First-principles data

Ru6Ta2C in Fm-3m, #225 was studied in r²SCAN, where its ΔE_hull equals 0.0 meV per atom, its E_coh per atom equals 7.13 eV/atom, its total DOS at the Fermi energy equals 0.46 per eV per atom, its γ_band equals 9.81 mJ/(mol K²), its mass density equals 13.35 g/cc and its SOC-corrected formation energy equals -0.319 eV/atom.
Within r²SCAN, Y2FeC4 in Ibam is found to have a ΔE_hull of 6 meV per atom, an E_coh per atom of 6.54 eV/atom, a total DOS at the Fermi energy of 0.03 per eV per atom, a γ_band of 0.42 mJ/(mol K²) and a mass density of 5.19 g/cc.